compound & symmetry & system & method & remark & result \\
\hline
CaMg8Ga4 & I4/mmm, #139 & - & r2SCAN meta-GGA & - & electron occupation of the 4s subshell per gallium atom 1.5; Ga 4s-band center vs. EF (occupied states) -6.23 eV; electron occupation of the 4p subshell per gallium atom 3.3; Ga 4p-band center vs. EF (occupied states) -2.85 eV \\
Ca3GaP3 & Pnma, #62 & - & r2SCAN meta-GGA & - & electron effective mass along b 0.15 m_e; electron m* (∥ a) 0.73 m_e; electron effective mass along the c axis 1.8 m_e \\
Sr2Pt4AuSi3 & P-4m2 & - & r2SCAN meta-GGA & - & intraband plasma frequency 4.42 eV; rms Fermi velocity ⟨v_F²⟩^(1/2) 5.73 ×10⁵ m/s; product of electrical resistivity ρ and carrier mean free path λ 15.2 ×10⁻¹⁶ Ω m²; minimum plasma frequency 2.78 eV; largest principal value of ωp 5.05 eV; ρ0λ along the best axis 11.8 ×10⁻¹⁶ Ω m² \\
orthorhombic LiB3O5 (100) grown on rhombohedral LaAlO3 (11-20) & - & - & r2SCAN+rVV10 & - & W_sep 1.52 J m⁻²; shortest film–substrate distance 1.45 angstrom; interfacial dipole shift 0.15 eV \\
TiNb2Mn3 & P4/mmm, #123 & - & PET-OMat-S (machine-learned potential) & without LO-TO splitting & highest optical phonon frequency at Γ 316 cm⁻¹ \\
La2MoO6 & I4_1/acd, #142 & point defect La_{i}, at the allowed chemical potentials that minimize its formation energy & r2SCAN with HSE06 band edges & - & defect formation energy E^f for a mid-gap Fermi level 1.86 eV \\
Y3CrO6 & R-3, #148 & absolute temperature 300 K & r2SCAN+U & - & upper cut-off frequency enclosing 50% of the integrated spectral thermal conductivity κ(ω) 65 cm⁻¹; upper cut-off frequency enclosing 90% of the integrated spectral thermal conductivity κ(ω) 160 cm⁻¹ \\
Sc3Cu4Ge4 & Immm, #71 & - & r2SCAN meta-GGA & - & second-order elastic constant C44 63.3 GPa; second-order elastic constant C55 66.3 GPa; second-order elastic constant C66 89.3 GPa \\
SrAg2GaSn & Imm2, #44 & - & r2SCAN meta-GGA & - & magnitude of e²qQ/h at the Ga site 4.73 MHz; highest NQR transition frequency for Ga 2.61 MHz; main component Vzz of the EFG tensor at Sn -7.56 ×10²¹ V/m²; ηQ(Sn) 0.48 \\
Ga2Al3Bi5 & I-4m2, #119 & - & vdW-DF3-opt1 & - & calculated bandgap energy 0.00 eV \\
amorphous 74SiO2-26SrO (mol%) & - & - & r2SCAN+rVV10 & a learned potential made the glass & harmonic specific heat at 500 K 0.776 J/(g K); harmonic specific heat at 600 K 0.821 J/(g K) \\
TiV3C4 & R-3m, #166 & - & r2SCAN meta-GGA & - & net magnetization 0.00 μ_B/atom \\
Ac3ZnGe & C2/m, #12 & - & r2SCAN meta-GGA & - & calculated fundamental gap including spin–orbit effects 0.00 eV \\
BaPtTe & I4_1md, #109 & - & DFT (PBEsol) & - & lowest optical phonon frequency at Γ (imaginary shown as negative) 36.38 cm⁻¹ \\
Pd5CuGa6 & C2/m, #12 & neutral point defect V_{Pd} (site 2 of 3), vs. pure elements, 36 atoms/cell & HSE06 hybrid DFT & doubtful: it includes the strain energy of another functional's geometry & defect formation energy 1.21 eV \\
Y3MnO7 & C2221 & - & r2SCAN+U & - & mh* (∥ c) 1.9 m_e; hole effective mass along the a axis 3.1 m_e; effective hole mass parallel to b 12 m_e \\
MnCoNiSi & F-43m & - & r2SCAN meta-GGA & - & intensity reflection coefficient at 450 nm 38 %; intensity reflection coefficient at 550 nm 47 %; intensity reflection coefficient at 633 nm 41 %; intensity reflection coefficient at 650 nm 39 % \\
NiZrWN4 & Imma, #74 & - & r2SCAN meta-GGA & - & net magnetization 0.00 μ_B/atom \\
LaPt6B2 & P6/mmm, #191 & - & r2SCAN meta-GGA & - & mean Bader atomic volume of lanthanum 19.8 Å³; mean Bader atomic volume of platinum 20.1 Å³; mean Bader atomic volume of boron 5.9 Å³ \\
BaCuMnS3 & Cmcm, #63 & - & r2SCAN meta-GGA & - & electron occupation of the 5p subshell per barium atom 6.0; Ba 5p-band center vs. EF (occupied states) -12.84 eV; electron occupation of the 3d subshell per copper atom 9.6; Cu 3d-band center vs. EF (occupied states) -2.32 eV; electron occupation of the 3d subshell per manganese atom 5.3; Mn 3d-band center vs. EF (occupied states) -3.32 eV \\
Hg2Al2SeTe3 & C2, #5 & - & HSE06 hybrid DFT & - & density of states within about 0.2 eV of the Fermi energy 0.322 states/eV per atom \\
Ni6CuAl5 & Immm & - & r2SCAN meta-GGA & - & intraband plasma frequency 5.90 eV; rms Fermi velocity ⟨v_F²⟩^(1/2) 5.76 ×10⁵ m/s; product of electrical resistivity ρ and carrier mean free path λ 8.48 ×10⁻¹⁶ Ω m²; minimum plasma frequency 5.52 eV; largest principal value of ωp 6.19 eV; ρ0λ along the best axis 8.02 ×10⁻¹⁶ Ω m² \\
Ag6MgF8 & R-3, #148 & - & r2SCAN meta-GGA & - & frequency of the strongest IR mode 435 cm⁻¹; intensity of the strongest infrared line 671 km/mol; total IR intensity 2978 km/mol; maximum polar-mode LO frequency ωLO 472 cm⁻¹ \\
CaNi2Al & P4/mmm, #123 & - & DFT (PBEsol) & - & mean atomic volume 15.0 Å^3/atom \\
Ga2Se2Te & Immm, #71 & cell parameters taken from Sc2Se2Te & DFT (PBEsol) & - & density of states within about 0.2 eV of the Fermi energy 0.713 states/eV per atom \\
(O2)PdF5 & P1, #1 & (013) facet, outermost layer F (out of (O2)PdF5), subsurface O2PdF4 (out of (O2)PdF5) and (O2)PdF5 & r2SCAN+rVV10 & - & mean E_surf 0.26 J m⁻²; mean surface stress (fxx + fyy)/2 (tension positive) -0.3 N/m \\
Ca2MgAl & Fm-3m, #225 & - & r2SCAN meta-GGA & - & mean atomic volume 27.8 Å^3/atom \\
Sr2Ir(OH)8 & P21/c & - & r2SCAN meta-GGA & - & heat of formation -1.53 eV atom⁻¹ \\
HfNi6Si4 & P-6m2, #187 & neutral point defect V_{Ni} (11-fold site), 33-atom simulation cell & HSE06 hybrid DFT & doubtful: the average over energy may be far from the value at the Fermi level itself, and can even change the other way & density of states within about 0.4 eV of the Fermi energy 0.353 states/eV per atom \\
Ba2CaC6O6N6 & R-3 & - & r2SCAN meta-GGA & - & Ba c-axis RMS displacement at 298 K 0.123 angstrom; rms vibrational amplitude of barium in a direction perpendicular to c at 298 K 0.087 angstrom; Ca c-axis RMS displacement at 298 K 0.103 angstrom; rms vibrational amplitude of calcium in a direction perpendicular to c at 298 K 0.097 angstrom; C c-axis RMS displacement at 298 K 0.114 angstrom; rms vibrational amplitude of carbon in a direction perpendicular to c at 298 K 0.082 angstrom \\
Ca5Pt2Ga & I4/mcm & - & r2SCAN meta-GGA & - & nearest-neighbour Pt–Pt distance 2.75 angstrom; distance between the nearest calcium and platinum atoms 2.96 angstrom; distance between the nearest calcium and gallium atoms 3.28 angstrom \\
LaScIn2 & P4/mmm & - & r2SCAN meta-GGA & - & shear modulus 24.2 GPa; modulus of elasticity in tension 63.8 GPa; Poisson's ratio ν 0.32; crystal density 6.49 g/cc; B 58.2 GPa; universal anisotropic index 6.4 \\